First-principles data

Crystal, Symmetry, Method, Result
Ta15Ba2O32, R-3, DFT-r2SCAN, 50 K vibrational entropy 83 J/(mol K); 100 K vibrational entropy 274 J/(mol K); 200 K vibrational entropy 671 J/(mol K); 298 K vibrational entropy 1014 J/(mol K); 600 K vibrational entropy 1749 J/(mol K); 1000 K vibrational entropy 2347 J/(mol K)
Mo2VZr2, R-3m, PBEsol+DMFT, γ 17.085 mJ/(mol K²)